We ran r²SCAN on NiSn2P3 [Cm] and found that its volume of the unit cell is 521.5 Å³ and its number of formula units Z is 4. When AgTaCl6 [R-3] is calculated with r2SCAN+rVV10, the unit cell volume (hexagonal axes, 24 atoms) is 576.5 Å³ and the volume per atom is 24.02 Å³. When Nd2TiO2Se3 [C2/m] is calculated with r²SCAN, the unit-cell volume (16 atoms) is 340.3 Å³. We ran PBEsol on C14 Be2V [P63/mmc] and found that its volume of the unit cell (12 atoms) is 113.8 Å³. When SrB6 [Pm-3m] is calculated with revPBE0, the unit cell volume (Z = 1) is 74.20 Å³. We ran AM05 on HgPbSe2 [Pmc21] and found that its cell volume is 265.7 Å³ and its number of formula units Z is 2. We ran PBE on Ti2SF [P63/mmc] and found that its unit-cell volume is 110.2 Å³ and its number of formula units Z is 2. When CaLu3Se4 [Cmmm] is calculated with HSE06, the unit cell volume is 366.2 Å³ and the number of formula units Z is 2. When Ti2Fe4SnC [P4/mmm] is calculated with LDA, the unit cell volume (8 atoms) is 88.86 Å³ and the volume per atom is 11.11 Å³. We ran r²SCAN on LiMn3O6 [C2/m] and found that its unit-cell volume (20 atoms) is 213.0 Å³ and its volume per atom is 10.65 Å³. When yellow-phase CsSnI3 [Pnma] is calculated with r²SCAN, the volume of the unit cell is 907.2 Å³ and the number of formula units Z is 4. When ZrTi2S3H3Br3 [Cm] is calculated with rVV10, the volume of the conventional unit cell (24 atoms) is 405.8 Å³ and the volume per atom is 16.91 Å³. We ran LDA on C14 Laves phase NbFe2 [P63/mmc] and found that its conventional cell volume (Z = 4) is 144.1 Å³. We ran r²SCAN on CrRh4 [R-3m] and found that its volume of the unit cell (hexagonal axes) is 204.6 Å³, its number of formula units Z is 3 and its volume per atom is 13.64 Å³. When Ni3RuSb3 [Cmcm] is calculated with r2SCAN+rVV10, the cell volume V (28 atoms) is 453.3 Å³ and the volume per atom is 16.19 Å³. We ran PBE0 on K8Li8Pb7SiF48 [P312] and found that its unit cell volume is 1181 Å³ and its number of formula units Z is 1.